CoPtSi4 (space group P4/mmm) was studied in DFT-HSE06, where its unit cell volume equals 83.84 Å³, its number of atoms in the cell equals 6 and its volume per atom equals 13.97 Å³.
Within DFT (LDA), cassiterite (stannic oxide) is found to have a unit cell volume (Z = 2) of 71.34 Å³.
Within r²SCAN+rVV10, rocksalt manganese monoxide (space group Fm-3m) is found to have a unit cell volume of 85.20 Å³, a number of atoms in the cell of 8 and a volume per atom of 10.65 Å³.
Within DFT-r2SCAN, Ba4SnF10 (space group I4/m) is found to have a unit cell volume of 570.7 Å³ and a number of atoms in the cell of 30.
Within DFT-r2SCAN, PdSn2 (space group Pa-3) is found to have a unit cell volume of 281.3 Å³, a number of atoms in the cell of 12 and a volume per atom of 23.44 Å³.
Within DFT-r2SCAN, Gd2RhAl6Si4 (space group R-3m) is found to have a unit cell volume (hexagonal axes, Z = 3) of 757.8 Å³.
Lu3InS2O4 (space group P1) was studied in DFT-r2SCAN, where its unit cell volume (Z = 2) equals 341.7 Å³ and its volume per atom equals 17.09 Å³.
Within DFT-PBEsol, CaCuP2 (space group Cmcm) is found to have a unit cell volume of 269.8 Å³ and a number of formula units Z of 4.
Within PET-OMAD-S (machine-learned potential), RbBiO3 (space group Pm-3m) is found to have a unit cell volume (5 atoms) of 76.87 Å³ and a volume per atom of 15.37 Å³.
KLuS2 (space group R-3m) was studied in DFT-HSE06, where its unit cell volume (hexagonal axes) equals 299.5 Å³ and its number of formula units Z equals 3.
Within DFT-PBE, TiBi (space group P4/nmm) is found to have a unit cell volume of 102.0 Å³, a number of atoms in the cell of 4 and a volume per atom of 25.50 Å³.
Within PBE+D3, ordered Ga0.5Al1.5NAs (space group R3m) is found to have a unit cell volume (hexagonal axes) of 386.9 Å³ and a number of atoms in the cell of 24.